AgZn3GaS5 (P1), neutral S vacancy; r2SCAN; change in net spin moment caused by a single vacancy 0.00 Bohr magnetons
CdBeS2 (Pna21, orthorhombic), neutral S vacancy defect; r2SCAN; change in net spin moment caused by a single vacancy 0.00 Bohr magnetons
CdTi(BO3)2 (R-3, rhombohedral), neutral O vacancy defect; r2SCAN; change in net spin moment caused by a single vacancy 0.00 Bohr magnetons
AgInZrSe2S2 (Imma, orthorhombic), neutral Ag vacancy defect; r2SCAN; change in net spin moment caused by a single vacancy 0.00 Bohr magnetons
PbTa2O7 (C2/c), neutral O vacancy; r2SCAN; change in net spin moment caused by a single vacancy 0.00 Bohr magnetons
Mg2AsN3 (Cmc21, orthorhombic), neutral Mg vacancy defect; r2SCAN; change in net spin moment caused by a single vacancy 0.00 Bohr magnetons
Cu2GaAlO4 (P-3m1, trigonal), neutral O vacancy defect; r2SCAN; change in net spin moment caused by a single vacancy 0.00 Bohr magnetons
Dy2CdS4 (Fd-3m, cubic), neutral S vacancy defect; r2SCAN+rVV10 (remark: 4f moments left out); change in net spin moment caused by a single vacancy 0.00 Bohr magnetons
Ba2PdTiO6 (Fm-3m, cubic), neutral O vacancy defect; r2SCAN+rVV10; change in net spin moment caused by a single vacancy 0.00 Bohr magnetons
thiospinel ZnCo2S4, neutral S vacancy defect; r2SCAN; change in net spin moment caused by a single vacancy 0.00 Bohr magnetons
V3MoO6 (R3), neutral V vacancy; r2SCAN+U; change in net spin moment caused by a single vacancy 1 Bohr magnetons